DFT results

r²SCAN with HSE06 band edges run on Y2(CN2)3 in R-3c, S_N center finished: transition level ε(+1/−1) measured from the VBM = 3.06 eV, transition level ε(+1/−1) measured down from the CBM = 2.16 eV, transition level ε(−1/−2) measured from the VBM = 4.76 eV, transition level ε(−1/−2) measured down from the CBM = 0.46 eV
DD-RSH-CAM run on SrTiN2 in P4/nmm, Nb on Ti's site (remark: further charges may be stable) finished: transition level ε(+1/0) measured from the VBM = 2.34 eV, transition level ε(+1/0) measured down from the CBM = 0.00 eV
r²SCAN with HSE06 band edges run on KNaNdTaO5 in P4/nmm, Mn_Ta center (remark: further charges may be stable; 4f levels left out) finished: transition level ε(+1/0) measured from the VBM = 1.22 eV, transition level ε(+1/0) measured down from the CBM = 3.76 eV, transition level ε(0/−1) measured from the VBM = 2.03 eV, transition level ε(0/−1) measured down from the CBM = 2.94 eV, transition level ε(−1/−2) measured from the VBM = 3.82 eV, transition level ε(−1/−2) measured down from the CBM = 1.15 eV
r²SCAN with HSE06 band edges run on IrSbTe in P2_13, V_Sb center (remark: further charges may be stable) finished: transition level ε(+1/0) measured from the VBM = 0.61 eV, transition level ε(+1/0) measured down from the CBM = 0.65 eV, transition level ε(0/−1) measured from the VBM = 1.04 eV, transition level ε(0/−1) measured down from the CBM = 0.22 eV
HSE run on ZnSnAsP in I2_12_12_1, Mn_Sn center finished: transition level ε(−1/−2) measured from the VBM = 0.65 eV, transition level ε(−1/−2) measured down from the CBM = 0.49 eV
PBE0 run on alpha-quartz SiO2 in P3221, Ga on Si's site next to Hf on Si's site (remark: Ga_Si–Hf_Si(+1) has rearranged away from the named sites; Ga_Si–Hf_Si(0) has rearranged away from the named sites; the host may rearrange around Ga_Si–Hf_Si(+1)) finished: transition level ε(+1/0) measured from the VBM = 0.58 eV
r²SCAN with HSE06 band edges run on 4H-AlN, N_Al center, at (0, 0, 0), Wyckoff 2a (remark: further charges may be stable) finished: transition level ε(+2/+1) measured from the VBM = 1.38 eV, transition level ε(+2/+1) measured down from the CBM = 3.93 eV, transition level ε(+1/0) measured from the VBM = 2.34 eV, transition level ε(+1/0) measured down from the CBM = 2.96 eV, transition level ε(0/−1) measured from the VBM = 2.84 eV, transition level ε(0/−1) measured down from the CBM = 2.47 eV
r²SCAN with HSE06 band edges run on monoclinic HfO2 in P21/c, interstitial Mn (remark: further charges may be stable) finished: transition level ε(+1/−1) measured from the VBM = 4.67 eV, transition level ε(+1/−1) measured down from the CBM = 1.02 eV, transition level ε(−1/−2) measured from the VBM = 5.33 eV, transition level ε(−1/−2) measured down from the CBM = 0.36 eV
HSE run on double perovskite Sr2ZnMoO6 in I4/m, Mn_Zn center finished: transition level ε(+4/+3) measured from the VBM = 0.28 eV, transition level ε(+4/+3) measured down from the CBM = 3.36 eV, transition level ε(+3/+2) measured from the VBM = 0.55 eV, transition level ε(+3/+2) measured down from the CBM = 3.09 eV, transition level ε(+2/+1) measured from the VBM = 2.30 eV, transition level ε(+2/+1) measured down from the CBM = 1.35 eV
HSE run on 4H-SiC, (Cl_C–B_C) defect complex finished: transition level ε(−1/−2) measured from the VBM = 3.10 eV, transition level ε(−1/−2) measured down from the CBM = 0.04 eV
r²SCAN with HSE06 band edges run on Al2GeSe in I-42d, interstitial H (remark: further charges may be stable) finished: transition level ε(+1/−1) measured from the VBM = 0.99 eV, transition level ε(+1/−1) measured down from the CBM = 0.82 eV
HSE run on SrZr4(PO4)6 in R-3, Al on Zr's site, site 6c at 0 0 0.15 (remark: further charges may be stable) finished: transition level ε(0/−1) measured from the VBM = 0.86 eV, transition level ε(0/−1) measured down from the CBM = 5.55 eV
r²SCAN with HSE06 band edges run on pseudowollastonite-type BaGeO3, K_Ba center, crystallographic site 4c, frac. coords. [0.25, 0.25, 0] (remark: further charges may be stable) finished: transition level ε(0/−1) measured from the VBM = 1.52 eV, transition level ε(0/−1) measured down from the CBM = 3.89 eV
r²SCAN with HSE06 band edges run on α-Mg2GeO4, Ge_Mg center, crystallographic site 4c, frac. coords. [0.22, 0.25, 0.49] (remark: further charges may be stable) finished: transition level ε(+2/0) measured from the VBM = 3.70 eV, transition level ε(+2/0) measured down from the CBM = 1.78 eV
PBE0 run on alpha-Al2O3, (N_O–Cl_O) defect complex finished: transition level ε(+2/+1) measured from the VBM = 1.49 eV, transition level ε(+1/0) measured from the VBM = 3.02 eV
HSE run on HgCdS2 in Pna2_1, F_S center, at (0.08, 0.62, 0.63), Wyckoff 4a finished: transition level ε(+1/0) measured from the VBM = 1.32 eV, transition level ε(+1/0) measured down from the CBM = 0.00 eV
r²SCAN+rVV10 with HSE06 band edges run on AcCl3 in P6_3/m, Zr_Ac center finished: transition level ε(+1/0) measured from the VBM = 3.47 eV, transition level ε(+1/0) measured down from the CBM = 2.91 eV, transition level ε(0/−1) measured from the VBM = 5.01 eV, transition level ε(0/−1) measured down from the CBM = 1.36 eV, transition level ε(−1/−2) measured from the VBM = 6.01 eV, transition level ε(−1/−2) measured down from the CBM = 0.37 eV
r²SCAN with HSE06 band edges run on Ba2LaBiO6 in C2/m, Mn_Bi center (remark: further charges may be stable) finished: transition level ε(+3/+2) measured from the VBM = 0.48 eV, transition level ε(+3/+2) measured down from the CBM = 3.02 eV, transition level ε(0/−1) measured from the VBM = 1.23 eV, transition level ε(0/−1) measured down from the CBM = 2.26 eV, transition level ε(−1/−4) measured from the VBM = 3.12 eV
HSE run on Te2O5 in P21, Te vacancy (remark: further charges may be stable) finished: transition level ε(−1/−2) measured from the VBM = 2.33 eV, transition level ε(−1/−2) measured down from the CBM = 0.84 eV
HSE run on alpha-quartz GeO2, (Y_Ge–Al_Ge) defect complex (remark: Al_Ge–Y_Ge can rearrange into a lower defect) finished: transition level ε(0/−1) measured from the VBM = 2.81 eV, transition level ε(0/−1) measured down from the CBM = 2.66 eV, transition level ε(−1/−2) measured from the VBM = 3.04 eV, transition level ε(−1/−2) measured down from the CBM = 2.42 eV
HSE run on YPSe3S in P-1, V_S center (remark: further charges may be stable) finished: transition level ε(+1/0) measured from the VBM = 0.73 eV, transition level ε(+1/0) measured down from the CBM = 1.42 eV
r²SCAN with HSE06 band edges run on AlTaO4 in I4_1md, V_Ta center (remark: further charges may be stable) finished: transition level ε(−2/−3) measured from the VBM = 1.84 eV, transition level ε(−2/−3) measured down from the CBM = 2.43 eV, transition level ε(−3/−4) measured from the VBM = 2.29 eV, transition level ε(−3/−4) measured down from the CBM = 1.98 eV, transition level ε(−4/−5) measured from the VBM = 2.58 eV, transition level ε(−4/−5) measured down from the CBM = 1.69 eV
r²SCAN+rVV10 with HSE06 band edges run on ScInS3 in Cmc2_1, H_i center (remark: further charges may be stable) finished: transition level ε(+1/−1) measured from the VBM = 1.91 eV, transition level ε(+1/−1) measured down from the CBM = 0.76 eV
HSE run on cubic pyrochlore Y2Ge2O7, Al_Ge center finished: transition level ε(+1/−1) measured from the VBM = 0.84 eV, transition level ε(+1/−1) measured down from the CBM = 4.35 eV
r²SCAN with HSE06 band edges run on LiBeN in P21/c, Si on N's site finished: transition level ε(0/−1) measured from the VBM = 2.54 eV, transition level ε(0/−1) measured down from the CBM = 1.36 eV
HSE run on Ca2Ta2O7 in C2/m, V_Ca center finished: transition level ε(+4/+3) measured from the VBM = 0.26 eV, transition level ε(+4/+3) measured down from the CBM = 5.99 eV
r²SCAN with HSE06 band edges run on CaCN2 in R-3m, Ca vacancy finished: transition level ε(−1/−2) measured from the VBM = 1.46 eV, transition level ε(−1/−2) measured down from the CBM = 3.36 eV
HSE run on c-In2O3, (Sn_In–C_O) defect complex finished: transition level ε(+2/0) measured from the VBM = 2.33 eV, transition level ε(+2/0) measured down from the CBM = 0.28 eV
r²SCAN with HSE06 band edges run on HoTaO4 in C2/c, Co_Ta center (remark: 4f levels left out) finished: transition level ε(0/−1) measured from the VBM = 1.35 eV, transition level ε(0/−1) measured down from the CBM = 4.36 eV
r²SCAN with HSE06 band edges run on GaAlN2 in P3m1, Cr_Ga center finished: transition level ε(0/−1) measured from the VBM = 3.73 eV, transition level ε(0/−1) measured down from the CBM = 0.48 eV
DD-RSH-CAM run on BaLa2PdO5 in P4/mbm, N on O's site, site 8k at 0.36 0.86 0.24 finished: transition level ε(+1/0) measured from the VBM = 1.75 eV, transition level ε(+1/0) measured down from the CBM = 3.65 eV, transition level ε(0/−1) measured from the VBM = 2.41 eV, transition level ε(0/−1) measured down from the CBM = 2.98 eV
HSE run on cristobalite-type BAsO4, Fe_As center (remark: further charges may be stable) finished: transition level ε(−2/−4) measured from the VBM = 6.33 eV, transition level ε(−2/−4) measured down from the CBM = 0.53 eV